Computed values

Q: What does PET-OMat-S (machine-learned potential) give for Sc3InSe6 (space group R3)?
A: The unit cell volume (hexagonal axes, 30 atoms) is 753.8 Å³.

Task: estimate the r²SCAN+D3(BJ)-ATM result for CuSc3 (space group #62).
Answer: unit cell volume 328.6 Å³ and number of atoms in the cell 16

Task: estimate the r2SCAN result for Fe4GeN5 (space group #1).
Answer: unit cell volume (Z = 2) 224.8 Å³

Q: What does rev-vdW-DF2 give for TaON (space group Pca21)?
A: The unit cell volume (12 atoms) is 125.5 Å³.

Q: What does r²SCAN+U give for MoSrSiO5 (space group #15)?
A: The unit cell volume is 410.9 Å³ and the number of atoms in the cell is 32.

Task: estimate the r²SCAN+U result for CrZn2SbO6 (space group #11).
Answer: unit cell volume (20 atoms) 204.8 Å³ and volume per atom 10.24 Å³

Task: estimate the r²SCAN+rVV10 result for Cd9Br16 (space group #148).
Answer: unit cell volume (hexagonal axes) 2072 Å³ and number of formula units Z 3

Q: What does r2SCAN give for Pd3Hg (space group I4/mmm)?
A: The unit cell volume (Z = 2) is 129.0 Å³.

Task: estimate the PET-OMAD-S (machine-learned potential) result for TiW4Ru5 (space group P4/mmm).
Answer: unit cell volume 144.4 Å³ and number of formula units Z 1

Q: What does r2SCAN give for Pt3MgSr2Sb4 (space group #115)?
A: The unit cell volume (Z = 1) is 240.9 Å³.

Task: estimate the r2SCAN result for NbTl2Br4I2 (space group #139).
Answer: unit cell volume (18 atoms) 618.6 Å³ and volume per atom 34.37 Å³

Task: estimate the vdW-DF3-opt2 result for Zr2WAu (space group P4/mmm).
Answer: unit cell volume (4 atoms) 76.20 Å³